Simulation summary

| formula | space group | functional | result |
|---|---|---|---|
| RbCuC$_{2}$ | No. 131 | PET-OMat-S (machine-learned potential) | unit cell volume (8 atoms) 205.8 Å³ |
| FeNi$_{2}$Au | No. 166 | PET-OMat-S (machine-learned potential) | cell volume V (hexagonal axes, Z = 3) 157.7 Å³ |
| STiO$_{4}$ | No. 65 | PET-MAD-S 1.6 (machine-learned potential) | conventional cell volume (Z = 2) 120.2 Å³; volume per atom 10.02 Å³ |
| Hf$_{2}$Au | No. 139 | WC | cell volume (6 atoms) 119.9 Å³; volume per atom 19.99 Å³ |
| NaMgAsO$_{4}$ | No. 82 | DFT-LDA | unit cell volume (14 atoms) 205.0 Å³ |
| Ta$_{4}$ReSi$_{3}$ | No. 140 | r2SCAN meta-GGA | unit cell volume (32 atoms) 489.0 Å³ |
| ZrTiTe$_{6}$ | No. 6 | HSE06+D3(BJ) | unit cell volume 206.8 Å³; number of formula units Z 1; volume per atom 25.85 Å³ |
| Al$_{2}$TeSe | No. 187 | rev-vdW-DF2 | unit cell volume 451.7 Å³; number of formula units Z 4 |
| AlBP$_{2}$ | No. 156 | DFT (PBEsol) | unit cell volume 63.13 Å³; number of formula units Z 1; volume per atom 15.78 Å³ |
| FeGe$_{2}$ | No. 136 | DFT (PBEsol) | unit cell volume 97.19 Å³; number of atoms in the cell 6 |
| CuNbO3 | C2/m | DFT (PBEsol) | unit-cell volume (40 atoms) 553.2 Å³ |
| TiCo$_{2}$Sn | No. 123 | r2SCAN meta-GGA | unit-cell volume (4 atoms) 57.01 Å³ |